At the TM level, La2ZnPtO6 (R-3) shows a unit cell volume (hexagonal axes) of 376.2 Å³ and a number of formula units Z of 3.
According to SevenNet-l3i5 (machine-learned potential), rhombohedral Zn₂HfSnO₆ (#146) has a unit-cell volume (hexagonal axes) of 354.7 Å³, a number of atoms in the cell of 30 and a volume per atom of 11.82 Å³.
At the HISS level, cubic LiAg₂Si (#225) shows a unit cell volume of 244.5 Å³ and a number of atoms in the cell of 16.
At the r²SCAN level, orthorhombic In₆P₃As₂Sb (#25) shows a cell volume of 337.3 Å³, a number of formula units Z of 1 and a volume per atom of 28.10 Å³.
At the r²SCAN level, rhombohedral Sc₄AgNi₂Zn (#166) shows a volume of the conventional unit cell (hexagonal axes) of 417.3 Å³, a number of formula units Z of 3 and a volume per atom of 17.39 Å³.
According to r²SCAN, orthorhombic SrLaNSe (#29) has a conventional cell volume (Z = 4) of 428.0 Å³.
At the r²SCAN level, rhombohedral Zr₁₉Te₂₀ (#160) shows a cell volume V (hexagonal axes) of 2903 Å³ and a number of formula units Z of 3.
At the r²SCAN level, cubic ZnPt₃O₄ (#218) shows a cell volume (16 atoms) of 187.7 Å³.
According to r²SCAN, orthorhombic La₂Ag₃Cu₃Al₄ (#38) has a cell volume V (Z = 2) of 445.0 Å³.
At the GGA-PBEsol level, hexagonal Hf₆Bi₂P (#189) shows a unit-cell volume (Z = 1) of 186.9 Å³ and a volume per atom of 20.76 Å³.
According to optB88-vdW, cubic Ti (titanium) (#229) has a cell volume (2 atoms) of 33.91 Å³.
At the r²SCAN level, monoclinic Y₈Th₃Co₆Cd₂ (#8) shows a volume of the unit cell of 915.0 Å³, a number of atoms in the cell of 38 and a volume per atom of 24.08 Å³.
According to revTPSS, monoclinic CaMg₁₁Al (#12) has a cell volume of 611.5 Å³ and a number of atoms in the cell of 26.
At the GGA-PBEsol level, orthorhombic Fr₄CuBr₃ (#65) shows a unit cell volume of 782.1 Å³ and a number of atoms in the cell of 16.
At the r²SCAN level, fcc rhodium shows a volume of the unit cell (4 atoms) of 55.81 Å³.
According to GGA-PBEsol, GdHg3 (P63/mmc) has a volume of the unit cell of 183.9 Å³ and a number of atoms in the cell of 8.
According to HSE, LiMgAg2Au3 (C2) has a unit cell volume of 261.7 Å³ and a number of formula units Z of 2.
According to rVV10, monoclinic Sb₂AsS₂ (#12) has a unit cell volume (Z = 4) of 513.6 Å³ and a volume per atom of 25.68 Å³.
According to r²SCAN, monoclinic Sn₇S₂Se₂Te₃ (#12) has a cell volume V (28 atoms) of 804.6 Å³.
At the PET-OMat-S (machine-learned potential) level, monoclinic NbTi₃O₈ (#12) shows a unit cell volume (Z = 2) of 267.1 Å³.
At the r²SCAN level, rhombohedral Fe₆Co (#166) shows a conventional cell volume (hexagonal axes, 21 atoms) of 242.3 Å³.
At the GGA-PBE level, spinel ZnIn2O4 (Fd-3m) shows a unit-cell volume (Z = 8) of 742.3 Å³.
At the r²SCAN level, cubic barium ruthenate shows a cell volume (Z = 1) of 65.01 Å³ and a volume per atom of 13.00 Å³.
At the MS2 level, half-Heusler ZrPtPb shows a volume of the conventional unit cell of 265.6 Å³ and a number of formula units Z of 4.
According to HSE, Ag2Li2TiS4 (I-42m) has a volume of the conventional unit cell (18 atoms) of 383.8 Å³.
According to r2SCAN+U, monoclinic V₂O₃F (#12) has a unit cell volume of 255.8 Å³, a number of atoms in the cell of 24 and a volume per atom of 10.66 Å³.
At the rev-vdW-DF2 level, InGa4AlN6 (P3m1) shows a unit-cell volume (Z = 1) of 144.9 Å³.
According to revPBE+D3, NaCl-type rubidium bromide has a conventional cell volume (8 atoms) of 336.7 Å³.
According to r2SCAN+rVV10, tetragonal Sr₄In₅La (#123) has a conventional cell volume (Z = 1) of 322.6 Å³.
At the r²SCAN level, orthorhombic VCoP (#62) shows a conventional cell volume of 136.6 Å³, a number of formula units Z of 4 and a volume per atom of 11.38 Å³.
According to DFT-LDA, K4NiSb2S8 (P-1) has a conventional cell volume of 385.3 Å³, a number of formula units Z of 1 and a volume per atom of 25.68 Å³.
According to HSE, orthorhombic nickel germanide (#62) has a conventional cell volume (Z = 4) of 105.4 Å³.